Q: What does r2SCAN give for SnGeS$_{3}$Se (Ima2, orthorhombic)?
A: The cell volume is 542.8 Å³, the number of formula units Z is 4 and the volume per atom is 22.61 Å³.

Task: estimate the CHGNet 0.3.0 (machine-learned potential) result for Cd$_{3}$SeTe$_{2}$ (P$\bar{3}$m1, trigonal).
Answer: cell volume 163.2 Å³ and number of atoms in the cell 6

Q: What does PET-OMat-S (machine-learned potential) give for Ti$_{5}$Co$_{2}$ (C2/c, monoclinic)?
A: The cell volume (28 atoms) is 431.8 Å³ and the volume per atom is 15.42 Å³.

Q: What does r2SCAN give for NaCo3O6 (C2/m)?
A: The cell volume is 224.6 Å³ and the number of atoms in the cell is 20.

Q: What does r2SCAN give for Ce$_{20}$BiO$_{42}$ (P$\bar{3}$, trigonal)?
A: The cell volume is 844.8 Å³ and the number of formula units Z is 1.

Q: What does r2SCAN+rVV10 give for C11H11NO5Zn (P-1)?
A: The cell volume is 571.9 Å³ and the number of atoms in the cell is 58.

Task: estimate the PET-MAD-S 1.6 (machine-learned potential) result for AlB$_{2}$N$_{2}$As (P3m1, trigonal).
Answer: cell volume (6 atoms) 59.69 Å³

Q: What does r2SCAN give for Pd$_{2}$Ag$_{5}$Au$_{4}$ (P2/m, monoclinic)?
A: The cell volume (Z = 1) is 190.5 Å³.